r²SCAN+rVV10 gives monoclinic KNaTiO₃ (potassium sodium titanium oxide) (C2/c) a unit cell volume of 336.2 Å³ and a number of formula units Z of 4.
vdW-DF3-opt2 predicts that tetragonal Li₄Bi₂O (lithium bismuth oxide) (I4/mmm) has a unit cell volume (Z = 2) of 242.2 Å³.
r²SCAN+rVV10 gives monoclinic C₁₆H₁₉NO₂ (C2) a unit cell volume of 1333 Å³, a number of formula units Z of 4 and a volume per atom of 8.770 Å³.
SevenNet-l3i5 (machine-learned potential) gives hexagonal intermetallic ZrTi₂ (P6̄m2) a unit cell volume (Z = 1) of 58.13 Å³.
r²SCAN+rVV10 predicts that Na3Mn4Te6 (C2/m) has a unit cell volume (Z = 2) of 762.1 Å³ and a volume per atom of 29.31 Å³.
rVV10 gives WMoSe4 (R3m) a unit cell volume (hexagonal axes) of 384.1 Å³, a number of formula units Z of 3 and a volume per atom of 21.34 Å³.
PET-OMat-S (machine-learned potential) gives orthorhombic Al₃PN₂ (Cmc2₁) a unit cell volume of 317.5 Å³, a number of formula units Z of 4 and a volume per atom of 13.23 Å³.
PBEsol predicts that rhombohedral RbLiTa₂O₆ (rubidium lithium tantalum oxide) (R32) has a unit cell volume (hexagonal axes, 30 atoms) of 371.2 Å³.